Calculated properties

1. Th2NPO (P3m1): DFT-r2SCAN unit cell volume (Z = 1) 96.75 Å³
2. MgNiS$_{2}$ (P$\bar{4}$m2, no. 115): r2SCAN+rVV10 unit cell volume (4 atoms) 73.63 Å³, volume per atom 18.41 Å³
3. Co$_{3}$Fe$_{2}$Pt$_{3}$ (P$\bar{4}$m2, no. 115): DFT-PBE unit cell volume (Z = 1) 104.9 Å³, volume per atom 13.11 Å³
4. beta-Zn2V2O7 (C2/m): PET-OMat-S (machine-learned potential) cell volume V 278.0 Å³, number of atoms in the cell 22